At the PET-OMat-S (machine-learned potential) level, Ge3Sn3C2 (space group Pmm2) shows a heat of formation of 0.4 eV atom⁻¹.